Computed values

Task: estimate the r2SCAN shifted to the HSE06 gap result for AsPRu in Pmn2$_1$, orthorhombic.
Answer: computed onset above band gap 0.68 eV, onset of direct absorption at 10 per μm 2.08 eV, direct absorption at 589 nm 12 per μm and efficiency of an ideal solar cell 0.5 μm thick by direct absorption 14.5 %